Na2Cu2CrTe4 in C2/m | r²SCAN+rVV10 (remark: other calculations of this phase find no net moment) | net moment 2.86 μB/formula unit
ReFeCa₂O₆ in P2₁/c, No. 14 | r2SCAN meta-GGA | net moment 3.0 μB/formula unit
Sc8ThGe2S8 in Cmcm | r2SCAN meta-GGA | net moment 0.00 μB/formula unit
OsSrBa₂O₆ in I4/m, No. 87 | r2SCAN meta-GGA | net moment 0.00 μB/formula unit
GdPaPt2 in Pmmn | r2SCAN meta-GGA | net moment 0.00 μB/formula unit
rutile NiF2 in P42/mnm | vdW-DF2 (remark: in its own antiferromagnetic order) | net moment 0.00 μB/formula unit
CrF3 in P4/mbm | r²SCAN+U | net moment 0.00 μB/formula unit
CoAlRu in Pmm2, No. 25 | DFT-LDA (remark: not the ground state) | net moment 0.60 μB/formula unit
CoI₂ in C2/m, No. 12 | HSE06 hybrid DFT (remark: doubtful: the cell's symmetry or starting geometry may have kept it from a lower structure) | net moment 0.00 μB/formula unit
Ta₂Hf₄O₁₃ in Ima2, No. 46 | r2SCAN meta-GGA | net moment 0.00 μB/formula unit
NbFePb₂O₆ in P4/mmm, No. 123 | LDA+SOC (remark: another spin order may be lower) | net moment 3.31 μB/formula unit
TlAu₃Si in Amm2, No. 38 | r2SCAN meta-GGA | net moment 0.00 μB/formula unit